Simulation summary

DFT (r2SCAN) predicts that Cu<sub>4</sub>Au<sub>3</sub>Zn<sub>2</sub> in #2 has a volume of 14.1 Å³/atom.

DFT-LDA gives ZrTe<sub>2</sub> in #166 a wavenumber of the lowest-lying optical phonon at the Brillouin zone centre (negative if imaginary) of 99.66 cm-1.

r²SCAN+rVV10 gives amorphous Si69Zr24B7 oxynitride with 50% N (remark: a learned potential made the glass) a phonon heat capacity C<sub>v</sub>(500 K) in the harmonic approximation of 0.779 J g⁻¹ K⁻¹ and a phonon heat capacity C<sub>v</sub>(600 K) in the harmonic approximation of 0.828 J g⁻¹ K⁻¹.

DFT (r2SCAN) predicts that HfZnGa<sub>6</sub> in #123 has a single-crystal elastic constant C11 of 131 GPa, a single-crystal elastic constant C12 of 74.9 GPa, a single-crystal elastic constant C13 of 60.4 GPa, a single-crystal elastic constant C33 of 149 GPa, a single-crystal elastic constant C44 of 41.8 GPa and a single-crystal elastic constant C66 of 38.5 GPa.

vdW-DF-cx predicts that SbTeS<sub>2</sub> in #1 has a mass density of 4.73 g/cm^3 and an E<sub>hull</sub> (compound itself excluded from the hull) of 120 meV atom⁻¹.

DFT (r2SCAN) predicts that Pb2(CO3)Cl2 in P4/mbm has a calculated minimum direct band gap with spin-orbit coupling of 3.24 eV.

a learned potential predicts that amorphous Ge24Sb12Se64 has a ρ of 4.379 g/cm^3, a number density of atoms of 31.93 atoms/nm³ and a mean number of nearest neighbours per atom of 2.645.

DFT (r2SCAN) predicts that Rb<sub>3</sub>AuPb<sub>4</sub> in #59 has a mass density of 6.41 g/cm^3, an E<sub>hull</sub> (compound itself excluded from the hull) of -35 meV atom⁻¹ and a cohesive energy of 2.48 eV atom⁻¹.